Calculated properties

Formula; Space group; Method; Magnetization M [μ_B/atom]
Th₂GeN₆Te; R3̄, No. 148; DFT (r2SCAN); 0.0